Computed values

Formula	Symmetry	Case	Theory	Result
NbGa2Al	I-4m2, no. 119	(112) face	RPBE	DFT-RPBE adsorption energy E_ads of C 2.56 eV
Nb2Ni5Pd	P21/m, no. 11	(001) face	RPBE	DFT-RPBE adsorption energy E_ads of C 3.42 eV; DFT-RPBE adsorption energy E_ads of O -0.51 eV; carbon adsorption energy minus oxygen adsorption energy calculated with the RPBE functional 3.93 eV